DFT results

HSE06 + SOC run on K4PbF6 [R-3c], free holes (remark: The holes are so heavy that they may hop rather than move in bands, which the calculation assumes) finished: Seebeck coefficient at 300 K (doping 1e+18 per cm³) = 743 μV/K, Seebeck coefficient at 300 K (doping 1e+19 per cm³) = 545 μV/K, Seebeck coefficient at 300 K (doping 1e+20 per cm³) = 348 μV/K, Seebeck coefficient at 300 K (doping 1e+21 per cm³) = 163 μV/K
r2SCAN meta-GGA run on Ca2Pt4AlGe3 [P-4m2] finished: mean Bader charge (Ca) = 1.45 e, mean Bader charge (Pt) = -1.42 e, mean Bader charge (Al) = 1.93 e, mean Bader charge (Ge) = 0.28 e
r2SCAN meta-GGA run on Pd5Ga [C2/m] finished: resistivity times mean free path along worst axis = 14.2 ×10⁻¹⁶ Ω m²
r2SCAN meta-GGA run on Ba10Cu5O17 [P-1] finished: elastic constant (C11) = 134 GPa, elastic constant (C12) = 55.8 GPa, elastic constant (C13) = 53.7 GPa, elastic constant (C22) = 144 GPa, elastic constant (C23) = 71.7 GPa, elastic constant (C33) = 141 GPa
r2SCAN + SOC run on Ca(PF6)F [P-1], free holes (remark: The holes are so heavy that they may hop rather than move in bands, which the calculation assumes) finished: Seebeck coefficient at 600 K (doping 1e+18 per cm³) = 866 μV/K, Seebeck coefficient at 600 K (doping 1e+19 per cm³) = 668 μV/K, Seebeck coefficient at 600 K (doping 1e+20 per cm³) = 469 μV/K, Seebeck coefficient at 600 K (doping 1e+21 per cm³) = 268 μV/K
r2SCAN meta-GGA run on HP3-SiS2, neutral silicon monovacancy, in the silicon-rich limit finished: change of net moment = 0.0 μB
r2SCAN meta-GGA run on HfVB4 [P6/mmm] finished: width of hyperbolic range = 0.00 eV, mean interband ε2 from 800 to 2500 nm = 27
r2SCAN meta-GGA run on MgZnSeS [R3m] finished: elastic constant (C11) = 103 GPa, elastic constant (C12) = 46.0 GPa, elastic constant (C13) = 37.9 GPa, elastic constant (C33) = 108 GPa, elastic constant (C44) = 19.4 GPa, elastic constant (C14) = -9.0 GPa